* S3SeTe4Zr4 (P3m1): r2SCAN+rVV10 bulk modulus 30 GPa
* magnesium orthotellurate (R-3), magnesium self-interstitial: r2SCAN with HSE06 band edges (remark: further charges may be stable) emission width at 300 K (hole capture at charge +1) 0.81 eV
* Sc5CuIn4 (P4/mmm): DFT-r2SCAN permittivity at 633 nm (ε1) 3.5, permittivity at 633 nm (ε2) 16
* Cu3HgS8(22-1) surface (C2/m): r2SCAN+rVV10 work function 5.2 eV
* Ba2NiP (R3m): r2SCAN+rVV10 electrons outside the atoms per formula unit 0.12
* CaMg3O12Ti4 (Pm): BEEF-vdW formation energy -3.0 eV per atom
* NbVO4 (P2/c): r2SCAN+U Neel temperature 28 K, mean field temperature 57 K, Curie Weiss temperature -43 K, magnon bandwidth 16 meV, fastest magnon speed 5.2 km/s, slowest magnon speed 2.2 km/s
* Ba2BiCa2NSb (I4mm): r2SCAN+rVV10 field gradient Vzz (Ca) -6.42 ×10²¹ V/m², field gradient's asymmetry (Ca) 0.08, quadrupole coupling size (Ca) 6.33 MHz, highest NQR line (Ca) 1.36 MHz, field gradient Vzz (Bi) 5.98 ×10²¹ V/m², field gradient's asymmetry (Bi) 0.00
* lithium orthotantalate (P2/c): DFT-r2SCAN energy above hull 0.0 meV/atom, cohesive energy 5.72 eV/atom, density 5.93 g/cm³, formation energy with spin-orbit coupling -2.708 eV/atom
* As2Hg2KRb (P-3m1): r2SCAN+rVV10 shear modulus 19.5 GPa, Young's modulus 48.6 GPa, Poisson ratio 0.24, density 6.20 g/cm³, hydrostatic bulk modulus 26.3 GPa, universal anisotropy index 1.1
* LiPtF6 (R-3): DFT-HSE06 calculated band gap 0.0 eV
* AlIn3P4 (R3m), +2.25% [11-20]/[0001] shear strain: DFT-r2SCAN lowest optical phonon at the zone centre (negative if imaginary) 46.41 cm⁻¹
* monoclinic hafnium oxide, complex of substitutional silicon on the hafnium site and substitutional lanthanum on the hafnium site: DFT-HSE06 binding energy (positive if they attract) (Fermi level at mid-gap) 0.81 eV, binding energy (positive if they attract) (between neutral defects) 1.31 eV
* Al4CuIr5 (P4/mmm), lattice fixed to that of Ni5CuAl4: DFT-r2SCAN phonon-limited resistivity at 300 K 4 μΩ cm
* Ga3MgPt4Sr2 (P-4m2), neutral platinum-on-gallium antisite defect (8-fold site), 40-site supercell: DFT-r2SCAN mean outward shift of the defect site's first shell of neighbours 0.015 Å, largest shift of a host atom 0.156 Å
* ZrCuSiAs-type AsLaOZn, missing zinc atom, growth conditions most conducive to defect formation: r2SCAN with HSE06 band edges formation energy with Fermi level in mid gap 0.16 eV
* C10H13O11Pr (P-1): r2SCAN+rVV10 mean Bader charge (Pr) 2.37 e, mean Bader charge (H) 0.42 e, mean Bader charge (C) 0.61 e, mean Bader charge (O) -1.27 e
* trigonal ZrTe2(0001) grown on antiferroelectric PbZrO3(011): r2SCAN+rVV10 (remark: this method failed a lab check: work of separation) work of separation 0.27 J/m²
* Pd2Cu3Zn (C2/m): DFT-r2SCAN mean Bader charge (Pd) -0.34 e, mean Bader charge (Cu) 0.07 e, mean Bader charge (Zn) 0.46 e
* Zr3PtAl3 (Cmcm): DFT-r2SCAN interband ε2 (3 eV) 12, interband ε2 (5 eV) 9.4
* Cs4CaMg3F12 (R-3m), holes: r2SCAN with spin–orbit coupling (remark: The holes are so heavy that they may hop rather than move in bands, which the calculation assumes) Seebeck coefficient at 300 K (doping 1e+18 per cm³) 812 μV/K, Seebeck coefficient at 300 K (doping 1e+19 per cm³) 614 μV/K, Seebeck coefficient at 300 K (doping 1e+20 per cm³) 415 μV/K, Seebeck coefficient at 300 K (doping 1e+21 per cm³) 215 μV/K
* MnGa2Br6Cl2 (C2/m): DFT-HSE06 sizes of the largest moments within atomic spheres (Mn) 4.52 μB
* BaMo(PO4)2 (P-3): r2SCAN with spin–orbit coupling spin magnetisation 0.14 T
* KTaN2 (R-3m), no spin: r2SCAN+rVV10 density 7.61 g/cm³, cohesive energy 5.77 eV/atom
* AgInSnY (Pmmm): DFT-r2SCAN electrons per atom (filled shells, In 5p) 2.1, band centre from the Fermi level (filled shells, In 5p) -3.06 eV, electrons per atom (filled shells, Sn 5s) 1.4, band centre from the Fermi level (filled shells, Sn 5s) -7.50 eV, electrons per atom (filled shells, Sn 5p) 2.8, band centre from the Fermi level (filled shells, Sn 5p) -2.85 eV
* P3SbSn2Zn2 (C2), temp. 300 K: r2SCAN+rVV10 lattice thermal conductivity (a) 18 W/(m K), lattice thermal conductivity (b) 18 W/(m K), lattice thermal conductivity (c) 20 W/(m K)
* Ag4Al5Zn2 (C2/m): DFT-r2SCAN absorption of a small sphere in water (400 to 700 nm) 7.7 μm²/μm³, absorption of a small sphere in water (700 to 1350 nm) 3.2 μm²/μm³
* Sc0.8In0.2O1.5/4H-SiC: r2SCAN with hybrid band edges (remark: a learned potential made the glass) hole barrier 2.16 eV
* C13H18O2S5 (C2/c): DFT-HSE06 calculated least direct gap 3.07 eV, calculated band gap with spin-orbit coupling 3.06 eV
* Co2InNi2U (Imm2): MACE-MPA-0 (machine-learned potential) formation energy -0.1 eV per atom
* Tm2InSi2 (P4/mbm), (211) surface: DFT-r2SCAN surface energy 1.1 J/m²
* Au2InPd (I-4m2): PET-OMAD-S (machine-learned potential) shear modulus (Hill average) 27.97 GPa, Young's modulus (Hill average) 78.89 GPa, energy relative to the P4/mmm structure 4.11 meV/atom, Poisson's ratio (Hill average) 0.410, longitudinal speed of sound in a polycrystal 3.494 km/s, transverse speed of sound in a polycrystal 1.363 km/s